DFT results

Crystal	Symmetry	Method	Cell volume V (10 atoms) [Å³]	Volume per atom [Å³]
GdCo₂B₂	No. 139	r2SCAN meta-GGA	120.0	12.00